| crystal | space group | theory | avg. Bader vol. (Sc) [Å^3] | avg. Bader vol. (Au) [Å^3] | avg. Bader vol. (Ga) [Å^3] |
|---|---|---|---|---|---|
| Sc2AuGa | No. 225 | r2SCAN | 11.5 | 29.2 | 24.6 |